rock-salt HfN (Fm-3m) by r²SCAN => resistivity at 300 K 15.6 μΩ cm [measured: resistivity 33 μΩ cm (rock-salt, bulk, approximate)]